DFT results

Q: What does DFT (PBEsol) give for trigonal ordered GaP0.375Sb0.625 in P3m1?
A: The volume of the unit cell (16 atoms) is 403.8 Å³.

Task: estimate the r2SCAN meta-GGA result for orthorhombic Pd13Ca3Sb2 in Cmmm.
Answer: volume of the unit cell (36 atoms) 670.3 Å³ and volume per atom 18.62 Å³

Q: What does DFT (PBE) give for orthorhombic Zr3CON in Imm2?
A: The volume of the unit cell (Z = 2) is 150.1 Å³.

Task: estimate the r2SCAN meta-GGA result for Ru2TiGa in P4/mmm.
Answer: volume of the unit cell (4 atoms) 55.76 Å³

Task: estimate the rev-vdW-DF2 result for hexagonal MoSeTe in P63mc.
Answer: volume of the unit cell (6 atoms) 136.6 Å³ and volume per atom 22.77 Å³

Task: estimate the r2SCAN meta-GGA result for orthorhombic ZrHf2N4 in Pnma.
Answer: volume of the unit cell (28 atoms) 325.1 Å³ and volume per atom 11.61 Å³

Task: estimate the MACE-MPA-0 (machine-learned potential) result for monoclinic Ga5N3As2 in Cm.
Answer: volume of the unit cell (20 atoms) 316.7 Å³

Task: estimate the DFT (PBE) result for tetragonal Hf2CN in P4/mmm.
Answer: volume of the unit cell 47.68 Å³ and number of formula units Z 1

Q: What does r²SCAN+U give for tetragonal MoO3 in P4bm?
A: The volume of the unit cell (Z = 10) is 582.8 Å³.

Task: estimate the SevenNet-l3i5 (machine-learned potential) result for tetragonal RhNi4 in I4/m.
Answer: volume of the unit cell 117.0 Å³, number of atoms in the cell 10 and volume per atom 11.70 Å³

Task: estimate the SevenNet-0 (machine-learned potential) result for tetragonal Sn2Sr in I41/amd.
Answer: volume of the unit cell 406.5 Å³, number of formula units Z 4 and volume per atom 33.87 Å³

Task: estimate the PET-MAD-S 1.6 (machine-learned potential) result for In2AsSb in R3m.
Answer: volume of the unit cell (hexagonal axes) 757.9 Å³ and number of atoms in the cell 24